First-principles data

Calculations on NaLi₃Pa₂S₆ (C2/m, No. 12) with DFT-r2SCAN yield a cell volume per atom of 20.8 A^3/atom.
Calculations on PbMn₂O₆ (P-31m, No. 162) with SevenNet-l3i5 (machine-learned potential) (remark: not the ground state) yield a cell volume per atom of 11.4 A^3/atom.
With PET-MAD-S 1.6 (machine-learned potential), we obtain for MgAgGaSe3 (Cm) a cell volume per atom of 25.4 A^3/atom.
Calculations on KBaNi₄P₄ (Cmmm, No. 65) with DFT-r2SCAN yield a cell volume per atom of 18.3 A^3/atom.